Calculated properties

NiPdTe (space group Pnma)
functional: r2SCAN
r2SCAN full-QHA average linear CTE at 300 K: 18.7 ppm/°C
fraction of the positive contribution to thermal expansion canceled by modes with negative Grüneisen parameters at 300 K (r2SCAN): 0.00 %